1. hexagonal MoBe2C2 (P63/mmc): r2SCAN meta-GGA magnetization M 0.0 μB/atom
2. Sn2(SO4)3 (R-3): r2SCAN shifted to the HSE06 gap direct absorption edge (α = 1 μm⁻¹) 4.65 eV, calculated absorption edge offset above E_g 0.00 eV, direct absorption edge (α = 10 μm⁻¹) 6.07 eV, direct absorption coefficient at 589 nm 0.00 per μm, limiting efficiency of a 0.5-micrometre-thick solar cell based on the direct absorption spectrum 0.0 %
3. rhombohedral Ta4Mo (R-3m), +1.5% axial strain in the [11-20] direction: HISS D(E) averaged from about 0.2 eV below to about 0.2 eV above E_F 0.788 states/eV per atom, strain energy 2.422 meV/atom, uniaxial stress (tension positive) 3.450 GPa
4. monoclinic MgWO4 (magnesium tungstate) (P2/c), calculated at 600 K: r2SCAN meta-GGA frequency at 50% cumulative lattice thermal conductivity for 100 nm grains 77 1/cm, frequency at 90% cumulative lattice thermal conductivity for 100 nm grains 429 1/cm